Calculated properties

Calculations on PdAg₂F₆ (space group #136) with r²SCAN (remark: has imaginary modes) yield a min. phonon freq. (imag. as negative) of -15 cm-1, an upper limit of the phonon spectrum of 560 cm-1 and a highest LO phonon frequency at Γ of 551 cm-1.
Calculations on Cr₅CuS₈ (space group #216) with r²SCAN (remark: has imaginary modes) yield a min. phonon freq. (imag. as negative) of -17 cm-1 and an upper limit of the phonon spectrum of 377 cm-1.
Calculations on AgLaCaS₃ (space group #63) with r²SCAN (remark: has imaginary modes) yield a min. phonon freq. (imag. as negative) of -29 cm-1, an upper limit of the phonon spectrum of 302 cm-1 and a highest LO phonon frequency at Γ of 302 cm-1.
With r²SCAN, we obtain for GaCaP (space group #62) (remark: has imaginary modes) a min. phonon freq. (imag. as negative) of -35 cm-1.